Task: estimate the r2SCAN result for RhRu5Ta2 in Pbam.
Answer: E_hull 54 meV per atom, cohesive energy Ec 6.88 eV/atom, total DOS at the Fermi energy 0.99 per eV per atom, Sommerfeld parameter γ from the bare DOS at EF 18.72 mJ/(mol K²), mass density 13.9 g/cm^3 and formation energy per atom including spin-orbit coupling -0.280 eV/atom

Q: What does r2SCAN give for CaGaLaPd in Amm2?
A: The E_hull is 65 meV per atom, the cohesive energy Ec is 3.90 eV/atom, the total DOS at the Fermi energy is 0.85 per eV per atom, the Sommerfeld parameter γ from the bare DOS at EF is 8.04 mJ/(mol K²) and the mass density is 5.70 g/cm^3.

Task: estimate the r2SCAN result for BaMg6Sr5 in Cmmm.
Answer: E_hull 42 meV per atom, cohesive energy Ec 1.82 eV/atom, total DOS at the Fermi energy 0.87 per eV per atom, Sommerfeld parameter γ from the bare DOS at EF 24.7 mJ/(mol K²) and mass density 2.64 g/cm^3

Task: estimate the r2SCAN result for Cr3C2 in Cmcm.
Answer: E_hull 27 meV per atom, cohesive energy Ec 5.12 eV/atom, total DOS at the Fermi energy 0.40 per eV per atom, Sommerfeld parameter γ from the bare DOS at EF 4.65 mJ/(mol K²) and mass density 6.54 g/cm^3
Experiment gives Cr3C2 (Pnma) a cohesive energy of 5.59 eV per atom (from measured formation heat and elemental cohesive energies) and a density of 6.7 g/cm³ (298 K).

Q: What does r2SCAN give for GeMg2Pt5 in Pbam?
A: The E_hull is 0.0 meV per atom, the cohesive energy Ec is 5.20 eV/atom, the total DOS at the Fermi energy is 0.12 per eV per atom, the Sommerfeld parameter γ from the bare DOS at EF is 2.24 mJ/(mol K²), the mass density is 15.15 g/cm^3 and the formation energy per atom including spin-orbit coupling is -0.702 eV/atom.

Q: What does r2SCAN give for AuMgPdZn in F-43m?
A: The E_hull is 60 meV per atom, the cohesive energy Ec is 3.22 eV/atom, the total DOS at the Fermi energy is 0.30 per eV per atom, the Sommerfeld parameter γ from the bare DOS at EF is 2.88 mJ/(mol K²), the mass density is 10.52 g/cm^3 and the formation energy per atom including spin-orbit coupling is -0.548 eV/atom.

Q: What does r2SCAN give for Co4GaTi in F-43m?
A: The E_hull is 178 meV per atom, the cohesive energy Ec is 4.57 eV/atom, the total DOS at the Fermi energy is 1.36 per eV per atom, the Sommerfeld parameter γ from the bare DOS at EF is 19.26 mJ/(mol K²) and the mass density is 7.93 g/cm^3.

Q: What does r2SCAN+rVV10 give for Ag2Cl8IrNa in P2/m?
A: The E_hull is 21 meV per atom, the cohesive energy Ec is 3.03 eV/atom, the total DOS at the Fermi energy is 0.54 per eV per atom, the Sommerfeld parameter γ from the bare DOS at EF is 15.2 mJ/(mol K²), the mass density is 4.31 g/cm^3 and the formation energy per atom including spin-orbit coupling is -0.905 eV/atom.